[r2SCAN+rVV10] SnTe (Pnma, #62): magnetic moment per formula unit = 0.00 μB
[DFT (r2SCAN)] Ba3Fe2RuO9 (R-3m): magnetic moment per formula unit = 0.97 μB
[r2SCAN+rVV10] double perovskite LiSr2ReO6 (I4/m, #87): magnetic moment per formula unit = 0.00 μB
[mBEEF] PtZn4Co4 (Cm, #8) (remark: another spin order may be lower): magnetic moment per formula unit = 6.25 μB
[DFT-PBE] stannite Cu2MnSnS4 (I-42m) (remark: other calculations of this phase find no net moment): magnetic moment per formula unit = 4.90 μB
[DFT-PBEsol] MgMnRu2 (R-3m, #166): magnetic moment per formula unit = 0.00 μB
[r2SCAN+D4] Bi3Sb2I5F10 (P-1): magnetic moment per formula unit = 0.00 μB
[DFT (r2SCAN)] Heusler Rh2MnGe: magnetic moment per formula unit = 5.02 μB
[DFT (r2SCAN)] YRuO4 (Pc, #7): magnetic moment per formula unit = 0.00 μB
[DFT-PBEsol] Mg2FeVO6 (P4/mmm) (remark: another spin order may be lower): magnetic moment per formula unit = 2.38 μB
[PBE0@PBE] KMoIn2F6 (Fm-3m, #225) (remark: another spin order may be lower): magnetic moment per formula unit = 3.0 μB
[BLYP] Mn5Ge2 (C2/c) (remark: another spin order may be lower): magnetic moment per formula unit = 15.16 μB